First-principles data

Formula & Symmetry & Method & Result \\
\hline
Ba$_{2}$BiNbO$_{6}$ & R3 & rev-vdW-DF2 & cell volume V (hexagonal axes, Z = 3) 510.3 Å³; volume per atom 17.01 Å³ \\
FeSn22SbO48 & Cmm2 & DFT-r2SCAN & cell volume V (144 atoms) 1729 Å³ \\
orthorhombic LaScO$_{3}$ & Pnma & SCAN+rVV10 & cell volume V 264.5 Å³; number of formula units Z 4 \\
PbSnCdS3 & I4mm & PET-OMAD-S (machine-learned potential) & cell volume V 279.3 Å³; number of atoms in the cell 12 \\
α-Sn & - & GFN1-xTB (tight binding) & cell volume V (8 atoms) 275.5 Å³; volume per atom 34.44 Å³ \\
BaLuCuS$_{2}$Te & Cmcm & DFT-PBEsol & cell volume V 614.1 Å³; number of formula units Z 4 \\
Ca$_{2}$Mg$_{3}$Ir$_{2}$ & C2/m & DFT-r2SCAN & cell volume V 301.6 Å³; number of atoms in the cell 14; volume per atom 21.54 Å³ \\
Cs4K2Ni2O5 & C2/m & PBE+U & cell volume V (26 atoms) 611.8 Å³ \\
Mg$_{2}$CdZnTe$_{4}$ & R3m & DFT-r2SCAN & cell volume V (hexagonal axes) 787.4 Å³; number of formula units Z 3 \\
TiSn$_{3}$O$_{8}$ & C222 & r2SCAN+D3(BJ)-ATM & cell volume V 313.0 Å³; number of formula units Z 2 \\
CaMg$_{2}$BN$_{3}$ & I4/mmm & DFT (LDA) & cell volume V 328.9 Å³; number of atoms in the cell 28 \\
AlHTe & P2$_{1}$3 & DFT-r2SCAN & cell volume V 288.5 Å³; number of atoms in the cell 12 \\
Ta$_{3}$Ni & P4/mmm & DFT-PBEsol & cell volume V 63.52 Å³; number of formula units Z 1 \\
ZrRuFeSi & Imm2 & DFT-HSE06 & cell volume V 110.1 Å³; number of atoms in the cell 8 \\
MgRh$_{6}$P$_{4}$ & P-6m2 & DFT-r2SCAN & cell volume V (Z = 1) 151.0 Å³ \\
Zr$_{5}$Te$_{4}$ & I4/m & DFT-r2SCAN & cell volume V 457.8 Å³; number of atoms in the cell 18 \\